1. FeRu₄Sc₃ (P4/mmm): r²SCAN magnetic moment per atom 0.0 μB per atom